Compound & Symmetry & Case & Functional & Result \\
\hline
As$_{2}$SiTi$_{3}$Zr$_{3}$ & P-62m & (0001) surface, Zr$_{3}$Si termination above Ti$_{3}$As$_{2}$ & r2SCAN & work function Φ 3.6 eV \\
orthorhombic O$_{4}$SnW & - & +2.25% biaxial strain in the (100) plane, other dimensions held & PBEsol & strain-induced change in total energy 8.133 meV/atom; mean in-plane normal stress in the tension-positive convention 3.981 GPa \\
LiWPt6 & P4/mmm & - & r2SCAN & reflectivity for light of wavelength 450 nm 67 %; reflectivity for light of wavelength 550 nm 64 %; reflectivity for light of wavelength 633 nm 61 %; reflectivity for light of wavelength 650 nm 61 % \\
Tl3Nd2AcTe6 & C2/m & - & r2SCAN+rVV10 & average Bader volume of Tl 32.7 Å3; average Bader volume of Nd 21.8 Å3; average Bader volume of Ac 27.3 Å3; average Bader volume of Te 46.1 Å3 \\
AuI & P42/ncm & - & r2SCAN + SOC & intrinsic a-axis thermopower at 900 K 206 μV/K; S$_{c}$ (undoped, 900 K) -581 μV/K \\
CrB-type strontium monosilicide & Cmcm & - & r2SCAN & Fermi-level density of states 0.28 per eV per atom \\
CoIrTa & C2/m & - & r2SCAN & Fermi-level density of states 0.45 per eV per atom \\
Ba$_{5}$Ir$_{2}$O$_{9}$ & P321 & at 600 K & r2SCAN & third- to second-order force ratio F$_{3}$/F$_{2}$ in percent at classical thermal displacements 24; percentage contribution of four-phonon processes to the scattering of heat-carrying phonons 10; 100 × κ$_{C}$/(κ$_{P}$ + κ$_{C}$) 41 \\